Computed values

With r²SCAN+rVV10 with HSE06 band edges, we obtain for a rhombohedral LaCuO₂ (112̄0)/orthorhombic TlI (001) stack, lattice match 2 a valence offset (film less substrate) of -0.139 eV and a conduction offset (film less substrate) of 1.43 eV.
Calculations on a hexagonal ZnO (112̄0)/rhombohedral MgTiO₃ (011̄2) stack with r²SCAN+rVV10 with HSE06 band edges yield a valence offset (film less substrate) of 0.666 eV and a conduction offset (film less substrate) of -2.08 eV.
With r²SCAN+rVV10, we obtain for a cubic GaAs (111)B/cubic AlP (111)A stack, lattice match 3 (remark: not checked against measurements) a valence offset (film less substrate) of 1.14 eV.
Calculations on P63/mmc InSe(0001) on P4mm PbTiO3(100) with r²SCAN+rVV10 with HSE06 band edges yield a valence offset (film less substrate) of 0.442 eV and a conduction offset (film less substrate) of -1.29 eV.
With r²SCAN+rVV10 with HSE06 band edges, we obtain for a trigonal CaO₂H₂ (0001)/rock-salt MgO (100) stack a valence offset (film less substrate) of -0.796 eV and a conduction offset (film less substrate) of -1.35 eV.
Calculations on a tetragonal ZnGa₂Se₄ (100)/cubic Si (100) stack with r²SCAN+rVV10 with HSE06 band edges yield a valence offset (film less substrate) of -0.568 eV and a conduction offset (film less substrate) of 0.745 eV.
With r²SCAN+rVV10 with HSE06 band edges, we obtain for R-3m SmSI(0001) on P21/m PbTi3O7(001) (remark: 4f levels left out) a valence offset (film less substrate) of 0.615 eV and a conduction offset (film less substrate) of 0.505 eV.
Calculations on an orthorhombic LaYO₃ (100)/matlockite-type PbBrF (001) stack with r²SCAN+rVV10 with HSE06 band edges yield a valence offset (film less substrate) of -0.410 eV and a conduction offset (film less substrate) of 2.68 eV.
Calculations on an orthorhombic Sr₂Si (100)/cubic CdTe (110) stack with r²SCAN+rVV10 with HSE06 band edges yield a valence offset (film less substrate) of 0.98 eV and a conduction offset (film less substrate) of 0.48 eV.
Calculations on Pm-3m CsAu(100) on Pnma MoO3(100) with r²SCAN+rVV10 with HSE06 band edges yield a valence offset (film less substrate) of 2.25 eV and a conduction offset (film less substrate) of 0.118 eV.
Calculations on R3m GeTe(11-20) on F-43m SiC(110) with r²SCAN+rVV10 with HSE06 band edges yield a valence offset (film less substrate) of 1.28 eV and a conduction offset (film less substrate) of -0.238 eV.
Calculations on a cubic FeSi (100)/tetragonal BPO₄ (100) stack with r²SCAN+rVV10 with HSE06 band edges yield a valence offset (film less substrate) of 7.22 eV and a conduction offset (film less substrate) of -0.957 eV.
With r²SCAN+rVV10 with HSE06 band edges, we obtain for an orthorhombic Sc₂S₃ (001)/zinc-blende ZnTe (110) stack a valence offset (film less substrate) of -0.60 eV and a conduction offset (film less substrate) of -0.70 eV.
With r²SCAN+rVV10 with HSE06 band edges, we obtain for R-3m CdCl2(0001) on Fm-3m PbTe(100) a valence offset (film less substrate) of -4.15 eV and a conduction offset (film less substrate) of 0.326 eV.
Calculations on P63mc AlN(11-20) on Pbca HfO2(010) with r²SCAN+rVV10 with HSE06 band edges yield a valence offset (film less substrate) of 0.943 eV and a conduction offset (film less substrate) of 0.578 eV.
Calculations on a rhombohedral InGaZnO₄ (112̄0)/trigonal BaMg₂As₂ (0001) stack with r²SCAN+rVV10 with HSE06 band edges yield a valence offset (film less substrate) of -1.95 eV and a conduction offset (film less substrate) of -0.540 eV.
With r²SCAN+rVV10 with HSE06 band edges, we obtain for F-43m YNiSb(110) on F-43m GaN(110) a valence offset (film less substrate) of 2.00 eV and a conduction offset (film less substrate) of -0.61 eV.
Calculations on a trigonal Sm₂O₂S (011̄1)/orthorhombic AlInN₂ (100) [wurtzite (11-20)] stack with r²SCAN+rVV10 with HSE06 band edges (remark: 4f levels left out) yield a valence offset (film less substrate) of -0.619 eV and a conduction offset (film less substrate) of 0.799 eV.
Calculations on a tetragonal BaO₂ (001)/orthorhombic La₂TiO₅ (001) stack with r²SCAN+rVV10 with HSE06 band edges yield a valence offset (film less substrate) of 0.60 eV and a conduction offset (film less substrate) of -0.63 eV.
With r²SCAN+rVV10 with HSE06 band edges, we obtain for a tetragonal Ga₂Te₅ (121)/cubic InP (100) stack a valence offset (film less substrate) of -0.327 eV and a conduction offset (film less substrate) of -0.214 eV.
Calculations on I-4 ZnGa2Se4(001) on I4/mmm RbAgO(110) with r²SCAN+rVV10 with HSE06 band edges yield a valence offset (film less substrate) of 0.69 eV and a conduction offset (film less substrate) of 0.24 eV.
With r²SCAN+rVV10 with HSE06 band edges, we obtain for a GaSe (0001) (P6₃/mmc)/tetragonal MgF₂ (110) stack a valence offset (film less substrate) of 5.84 eV and a conduction offset (film less substrate) of -1.99 eV.
Calculations on a tetragonal ZnGeP₂ (110)/cubic AlSb (110) stack with r²SCAN+rVV10 with HSE06 band edges yield a valence offset (film less substrate) of -0.15 eV and a conduction offset (film less substrate) of 0.16 eV.
With r²SCAN+rVV10, we obtain for a tetragonal AlInAs₂ (001) [zincblende (100)]/cubic CdSe (100) stack, lattice match 4 (remark: not checked against measurements) a valence offset (film less substrate) of 0.33 eV and a conduction offset (film less substrate) of 0.54 eV.
With r²SCAN+rVV10 with HSE06 band edges, we obtain for P63mc CdSe(11-20) on P21/c LaVO4(001) a valence offset (film less substrate) of 2.77 eV and a conduction offset (film less substrate) of -0.894 eV.
Calculations on a monoclinic AlGa₃N₄ (010) [wurtzite (11-20)]/orthorhombic AlGaN₂ (100) [wurtzite (11-20)] stack with r²SCAN+rVV10 with HSE06 band edges yield a valence offset (film less substrate) of 0.272 eV and a conduction offset (film less substrate) of -0.384 eV.
With r²SCAN+rVV10 with HSE06 band edges, we obtain for I4/mmm CaO2(001) on P4mm BaTiO3(100) a valence offset (film less substrate) of 0.201 eV and a conduction offset (film less substrate) of 2.03 eV.
With r²SCAN+rVV10 with HSE06 band edges, we obtain for a hexagonal Mg₃BN₃ (101̄0)/orthorhombic MoO₃ (100) stack a valence offset (film less substrate) of 2.35 eV and a conduction offset (film less substrate) of 1.73 eV.
Calculations on P3221 SiO2(10-10) on P42/mnm TiO2(110), fit 3 with r²SCAN+rVV10 with HSE06 band edges yield a valence offset (film less substrate) of -1.10 eV and a conduction offset (film less substrate) of 3.39 eV.
Calculations on a tetragonal LaOF (100)/zinc-blende ZnTe (100) stack with r²SCAN+rVV10 with HSE06 band edges yield a valence offset (film less substrate) of -2.85 eV and a conduction offset (film less substrate) of 1.51 eV.
Calculations on R-3m TlSbTe2(0001) on Pnma BaI2(001) with r²SCAN+rVV10 with HSE06 band edges yield a valence offset (film less substrate) of 2.06 eV and a conduction offset (film less substrate) of -1.73 eV.
With r²SCAN+rVV10 with dielectric-dependent hybrid r²SCAN band edges, we obtain for I-42d MgGeAs2(110) on I-42d AgGaSe2(110) (remark: not checked against measurements) a valence offset (film less substrate) of 0.39 eV and a conduction offset (film less substrate) of 0.47 eV.